crystal & symmetry & method & result \\
\hline
Hf6NiAs2 & P-62m & r2SCAN meta-GGA & unscreened free-carrier plasma energy ħω_p 3.44 eV; lowest unscreened intraband plasma energy over electric-field directions 1.78 eV; first (lowest) plasmon energy 18.71 eV; localised surface plasmon Q factor (−ε_1/ε_2) for 633 nm light 0.07; solar absorptivity of the opaque material 45 %; visible light transmittance of a 10 nm film 25 % \\
L12 NbCo3 & Pm-3m & r2SCAN meta-GGA & unscreened free-carrier plasma energy ħω_p 4.33 eV; first (lowest) plasmon energy 10.11 eV; solar absorptivity of the opaque material 38 %; visible light transmittance of a 10 nm film 8 %; ⟨ε_2^inter⟩ (800–2500 nm) 24 \\
La3Pt2Sn4 & C2/m & r2SCAN meta-GGA & unscreened free-carrier plasma energy ħω_p 2.69 eV; lowest unscreened intraband plasma energy over electric-field directions 2.12 eV; first (lowest) plasmon energy 12.90 eV; solar absorptivity of the opaque material 48 %; visible light transmittance of a 10 nm film 27 %; hyperbolic bandwidth 0.00 eV \\
SrAg2Al2 & P4/nmm & r2SCAN meta-GGA & unscreened free-carrier plasma energy ħω_p 5.39 eV; lowest unscreened intraband plasma energy over electric-field directions 4.44 eV; first (lowest) plasmon energy 9.71 eV; localised surface plasmon Q factor (−ε_1/ε_2) for 633 nm light 1.1; solar absorptivity of the opaque material 27 %; visible light transmittance of a 10 nm film 35 % \\
zirconium ditelluride & P63mc & r2SCAN+rVV10 & unscreened free-carrier plasma energy ħω_p 1.50 eV; lowest unscreened intraband plasma energy over electric-field directions 0.31 eV; first (lowest) plasmon energy 6.49 eV; localised surface plasmon Q factor (−ε_1/ε_2) for 633 nm light 0.07; solar absorptivity of the opaque material 58 %; visible light transmittance of a 10 nm film 60 % \\
CaNi2Si & P63/mmc & r2SCAN meta-GGA & unscreened free-carrier plasma energy ħω_p 5.58 eV; lowest unscreened intraband plasma energy over electric-field directions 2.67 eV; first (lowest) plasmon energy 4.29 eV; width of the transparency window above the plasmon 0.00 eV; localised surface plasmon Q factor (−ε_1/ε_2) for 633 nm light 0.26; solar absorptivity of the opaque material 40 % \\
CaYCu4 & Immm & r2SCAN meta-GGA & unscreened free-carrier plasma energy ħω_p 5.02 eV; lowest unscreened intraband plasma energy over electric-field directions 4.25 eV; first (lowest) plasmon energy 11.49 eV; localised surface plasmon Q factor (−ε_1/ε_2) for 633 nm light 1.1; solar absorptivity of the opaque material 32 %; visible light transmittance of a 10 nm film 41 % \\
Ca2GaSn2 & P4/mbm & r2SCAN meta-GGA & unscreened free-carrier plasma energy ħω_p 4.27 eV; lowest unscreened intraband plasma energy over electric-field directions 3.19 eV; first (lowest) plasmon energy 11.98 eV; localised surface plasmon Q factor (−ε_1/ε_2) for 633 nm light 0.01; solar absorptivity of the opaque material 42 %; visible light transmittance of a 10 nm film 25 % \\
LaPd4In6 & P-6m2 & r2SCAN meta-GGA & unscreened free-carrier plasma energy ħω_p 4.76 eV; lowest unscreened intraband plasma energy over electric-field directions 4.10 eV; first (lowest) plasmon energy 11.22 eV; localised surface plasmon Q factor (−ε_1/ε_2) for 633 nm light 0.63; solar absorptivity of the opaque material 33 %; visible light transmittance of a 10 nm film 29 % \\
Ti3Ni & Cmcm & r2SCAN meta-GGA & unscreened free-carrier plasma energy ħω_p 2.90 eV; lowest unscreened intraband plasma energy over electric-field directions 2.36 eV; first (lowest) plasmon energy 15.53 eV; localised surface plasmon Q factor (−ε_1/ε_2) for 633 nm light 0.07; solar absorptivity of the opaque material 40 %; visible light transmittance of a 10 nm film 21 % \\
HoNi4P2 & P42/mnm & r2SCAN meta-GGA & unscreened free-carrier plasma energy ħω_p 2.83 eV; lowest unscreened intraband plasma energy over electric-field directions 2.61 eV; first (lowest) plasmon energy 19.19 eV; localised surface plasmon Q factor (−ε_1/ε_2) for 633 nm light 0.24; solar absorptivity of the opaque material 43 %; visible light transmittance of a 10 nm film 36 % \\
Hf6C2N3 & P-31m & r2SCAN meta-GGA & unscreened free-carrier plasma energy ħω_p 3.04 eV; lowest unscreened intraband plasma energy over electric-field directions 2.84 eV; first (lowest) plasmon energy 17.91 eV; solar absorptivity of the opaque material 55 %; visible light transmittance of a 10 nm film 33 %; hyperbolic bandwidth 0.00 eV \\